Simulation summary

Formula	Symmetry	Case	Method	Calculated band gap [eV]
SnInCdMgSr	C2, #5	-	rMS-RPBEl	0.0
ZrHf4Se10	C2/m, #12	free-standing 2D crystal, 1 ML	HSE06+D3	1.3